## beta-PdCu
DFT (PBEsol) results
λep: 0.114
electronic mean free path ℓ at 300 K: 27.39 nm

## zinc-blende InSb (F-43m), (110) surface, 9.4 Å film
DFT (PBE) results
γ_surf: 0.35 J/m^2